DFT results

Compound & Symmetry & Theory & Remark & Result \\
\hline
calcium zinc fluoride CaZnF$_4$ & I4$_1$/a & vdW-DF3-opt2 & - & magnetic moment per formula unit 0.00 μB \\
TiMn2Ga & Fm-3m & r2SCAN-L & doubtful & total spin moment 2.98 μB/formula unit \\